DFT results

| Crystal | Symmetry | Method | Remark | Result |
|---|---|---|---|---|
| La₃PdGa₅O₁₄ | P321, no. 150 | DFT (r2SCAN) | - | electron mass (in the ab plane) 43 m_e; electron mass (along c) 2.2 m_e |
| Na₂MnGeF₆ | R3, no. 146 | r2SCAN+U | - | energy above hull 143 meV/atom; density 3.51 g/cm³ |
| Ga₀.₈₇₅In₀.₁₂₅N/AlN heterostructure (substrate: Al₀.₃₁₂₅Ga₀.₆₈₇₅N(0001)) | - | HSE06 + spin-orbit coupling | this method failed a lab check: barrier for holes | hole barrier from the first layer into the second 0.767 eV |
| Ag₅In₂O₆ | P3̄1m, no. 162 | DFT (r2SCAN) | - | interband ε2 (3 eV) 3.1; interband ε2 (5 eV) 3.6 |